{"formula": "Ag2HgSiSe3Te", "sg": "Cm", "xc": "PBEsol", "volume of the unit cell (Z = 2) [Å³]": 421.9, "volume per atom [Å³]": 26.37}
{"formula": "HfVTa4Nb4", "sg": "P-1", "xc": "HISS", "volume of the unit cell [Å³]": 180.4, "number of atoms in the cell": 10}
{"formula": "SrAl2TiO6", "sg": "I-42m", "xc": "RPBE", "volume of the unit cell (Z = 2) [Å³]": 210.1}
{"formula": "CsRb3Pt2Bi4", "sg": "Amm2", "xc": "HSE06", "volume of the unit cell [Å³]": 786.2, "number of formula units Z": 2}
{"formula": "H4FeO2Cl2", "sg": "C2/m", "xc": "PBE", "volume of the unit cell (Z = 2) [Å³]": 236.0}
{"formula": "Ca2Mn3O8", "sg": "C2/m", "xc": "r2SCAN+U", "volume of the unit cell [Å³]": 299.8, "number of atoms in the cell": 26, "volume per atom [Å³]": 11.53}
{"formula": "LuPtC2", "sg": "P4/nmm", "xc": "r²SCAN", "volume of the unit cell (Z = 2) [Å³]": 103.0}
{"formula": "SnSSe", "sg": "Cc", "xc": "MACE-MPA-0 (machine-learned potential)", "volume of the unit cell [Å³]": 375.2, "number of formula units Z": 4}